Computed values

Rb2AlF6 (P-3m1) by r2SCAN → unit cell volume 138.0 Å³, number of atoms in the cell 9
Co1 Fe5 (#10) by HSE06 → unit-cell volume 73.34 Å³, number of atoms in the cell 6
Na2H2F3(HF2) (Amm2) by HSE06 → cell volume V (Z = 2) 236.0 Å³
Hf8Co2MgAg (I4/mmm) by r2SCAN → unit-cell volume 468.7 Å³, number of atoms in the cell 24
Y18HfMo5O36 (P-3) by r2SCAN+U → cell volume V (Z = 1) 856.8 Å³
As2 Ra1 Sr1 (#189) by r2SCAN+rVV10 → volume of the conventional unit cell (Z = 3) 416.8 Å³
Cu2 Se1 Sn1 Te3 Zn1 (#8) by r2SCAN+rVV10 → unit-cell volume 428.3 Å³, number of formula units Z 2, volume per atom 26.77 Å³
Hf1 O8 Si2 W1 (#12) by PBE+D3(BJ) → volume of the unit cell (24 atoms) 295.3 Å³, volume per atom 12.30 Å³
Fr2Ag4Cu2TeS3 (Cm) by r2SCAN → cell volume V 790.1 Å³, number of atoms in the cell 24
Ca1 N2 Sc1 Tl1 (#160) by PBEsol → volume of the unit cell (hexagonal axes) 233.9 Å³, number of formula units Z 3, volume per atom 15.59 Å³
S1 Sn2 Te1 (#123) by r2SCAN → unit cell volume 114.5 Å³, number of formula units Z 1
Mg2 S8 Ti3 V1 (#8) by r2SCAN → cell volume 548.8 Å³, number of formula units Z 2
Nb2 O12 Sr2 Th1 W1 (#15) by r2SCAN → conventional cell volume 1007 Å³, number of atoms in the cell 72
Mo1 Ta1 (#12) by MACE-MPA-0 (machine-learned potential) → volume of the unit cell 201.7 Å³, number of formula units Z 6
Mn1 Rb1 Te3 Y1 (#63) by r2SCAN+rVV10 → unit cell volume (Z = 4) 822.5 Å³
Mg2Zn3S5 (R3m) by PBEsol+D3 → cell volume V (hexagonal axes) 611.8 Å³, number of formula units Z 3, volume per atom 20.39 Å³
Co1 Dy5 Sb2 (#62) by r2SCAN+rVV10 → cell volume (Z = 4) 821.4 Å³
Ni7 W1 (#139) by EAM (force field) → unit cell volume (Z = 2) 180.7 Å³
Ca1 Mn2 O12 Si4 (#5) by r2SCAN → unit cell volume (Z = 2) 424.7 Å³
La1 Si2 (#191) by PBEsol → volume of the conventional unit cell 62.79 Å³, number of formula units Z 1
Ac1 N2 (#152) by r2SCAN → unit cell volume 144.6 Å³, number of formula units Z 3, volume per atom 16.07 Å³
Nb5 Pt1 Ru6 (#71) by PBEsol → conventional cell volume (Z = 2) 367.0 Å³, volume per atom 15.29 Å³
Cd4 Pb1 S5 (#139) by PBEsol → cell volume V (20 atoms) 418.1 Å³
Fe (#139) by MACE-MPA-0 (machine-learned potential) (remark: doubtful) → cell volume (2 atoms) 20.59 Å³
F48 Ga8 Ta7 V1 (#1) by r2SCAN → unit cell volume 1082 Å³, number of formula units Z 1
Co2 Ni1 Sn3 (#12) by PBEsol → volume of the unit cell (12 atoms) 190.1 Å³, volume per atom 15.84 Å³
Ac1 H1 K1 P1 (#129) by mBEEF → volume of the unit cell (8 atoms) 184.6 Å³
FeCoCr4O8 (Imm2) by PBE+U → unit cell volume 307.4 Å³, number of formula units Z 2, volume per atom 10.98 Å³
SnHgS2 (P-3m1) by HSE06 (remark: doubtful: it relaxed to a cell whose proportions differ from the given one's by over 8%) → conventional cell volume 115.6 Å³, number of formula units Z 1, volume per atom 28.90 Å³
O3 Pd1 Sr1 (#63) by PBEsol → conventional cell volume 242.8 Å³, number of formula units Z 4
Cu2 O2 Pb1 (#15) by PBE → cell volume (20 atoms) 314.1 Å³
C22F14 (P21/c) by rVV10 → volume of the unit cell (Z = 2) 777.4 Å³